Simulation summary

* TaLaO$_{4}$ [#88]: r2SCAN meta-GGA electron self-trapping energy 0.72 eV, depth of the self-trapped electron's level 1.78 eV, depth of the level of an electron self-trapped on Ta 1.78 eV
* UHgO$_{4}$ [#65]: r2SCAN+rVV10 electron self-trapping energy 0.49 eV, depth of the self-trapped electron's level 1.06 eV